Simulation summary

When AgFeF5 (space group C2/c) is calculated with r²SCAN+U, the stiffness matrix element C11 is 127 GPa, the stiffness matrix element C12 is -28.5 GPa, the stiffness matrix element C13 is 35.6 GPa, the stiffness matrix element C22 is 112 GPa, the stiffness matrix element C23 is -36.7 GPa and the stiffness matrix element C33 is 103 GPa.
When MoCoB (space group Pnma) is calculated with r2SCAN, the stiffness matrix element C44 is 232 GPa, the stiffness matrix element C55 is 196 GPa and the stiffness matrix element C66 is 231 GPa.
When SnBa₂Te₂S₂ (space group P2₁/m) is calculated with r²SCAN+rVV10, the stiffness matrix element C11 is 48.8 GPa, the stiffness matrix element C12 is 18.8 GPa, the stiffness matrix element C13 is 21.9 GPa, the stiffness matrix element C22 is 55.5 GPa, the stiffness matrix element C23 is 15.7 GPa and the stiffness matrix element C33 is 58.4 GPa.
We ran r²SCAN+rVV10 on AgSn2Sb (space group R-3m) and found that its stiffness matrix element C11 is 86.8 GPa, its stiffness matrix element C12 is 41.5 GPa, its stiffness matrix element C13 is 56.0 GPa, its stiffness matrix element C33 is 67.8 GPa, its stiffness matrix element C44 is 41.6 GPa and its stiffness matrix element C14 is 21.7 GPa.
We ran r2SCAN on Pt₄Mg₃Sc₂ (space group C2/m) and found that its stiffness matrix element C11 is 199 GPa, its stiffness matrix element C12 is 108 GPa, its stiffness matrix element C13 is 75.1 GPa, its stiffness matrix element C22 is 182 GPa, its stiffness matrix element C23 is 77.1 GPa and its stiffness matrix element C33 is 194 GPa.
When MnBaP₂O₇ (space group P2₁/c) is calculated with r²SCAN+U, the stiffness matrix element C44 is 27.6 GPa, the stiffness matrix element C55 is 36.9 GPa, the stiffness matrix element C66 is 44.1 GPa, the stiffness matrix element C15 is 10.4 GPa, the stiffness matrix element C25 is 12.2 GPa and the stiffness matrix element C35 is 0.7 GPa.
We ran r2SCAN on ZnNi₃Y₄ (space group Pmm2) and found that its stiffness matrix element C11 is 88.6 GPa, its stiffness matrix element C12 is 61.4 GPa, its stiffness matrix element C13 is 63.6 GPa, its stiffness matrix element C22 is 107 GPa, its stiffness matrix element C23 is 71.2 GPa and its stiffness matrix element C33 is 92.0 GPa.
When La₂Ca₃N₄ (space group C2/m) is calculated with r2SCAN, the stiffness matrix element C46 is 9.9 GPa.